Formula	Symmetry	Theory	Principal EFG component Vzz at the Sc site [×10²¹ V/m²]	Asymmetry parameter of the electric field gradient at Sc	Sc quadrupolar coupling constant CQ (absolute value) [MHz]	Maximum scandium nuclear quadrupole resonance (NQR) frequency [MHz]	Principal EFG component Vzz at the Ga site [×10²¹ V/m²]	Asymmetry parameter of the electric field gradient at Ga
Ga2Rh3Sc	P-3m1	r2SCAN meta-GGA	0.24	0.00	1.29	0.276	0.22	0.00